* Hf1 S8 Ta1 Zr2 [C2/m], bismuth replacing sulfur (site 3 of 4), 1-in-16 replacement: r2SCAN+D3(BJ) density of electronic states g(E) within roughly 0.4 eV on either side of the Fermi level 0.356 states/eV per atom